Computed values

formula; symmetry; method; result
rock-salt AsTm; -; DFT (PBE); volume of the conventional unit cell (Z = 4) 188.9 Å³
In2BiSe; P4/mmm; optB86b-vdW; volume of the conventional unit cell (Z = 1) 112.6 Å³
B₂FeMn; P2₁/m, #11; r2SCAN meta-GGA; "volume of the conventional unit cell 66.00 Å³; number of atoms in the cell 8"
AgCu₃; Cmmm, #65; PET-OMat-S (machine-learned potential); "volume of the conventional unit cell 107.2 Å³; number of formula units Z 2; volume per atom 13.40 Å³"
Ca₈GeP₂Sn; I4/mmm, #139; HSEsol; "volume of the conventional unit cell 698.4 Å³; number of formula units Z 2"
monoclinic La₂O₇Ti₂; -; r2SCAN meta-GGA; "volume of the conventional unit cell 563.2 Å³; number of formula units Z 4"
Li2ZrF6; P-31m; PET-MAD-S 1.6 (machine-learned potential); "volume of the conventional unit cell (9 atoms) 98.62 Å³; volume per atom 10.96 Å³"
Cu₂I₆LaNa; R3̄, #148; PET-OMat-S (machine-learned potential); volume of the conventional unit cell (hexagonal axes, Z = 3) 1191 Å³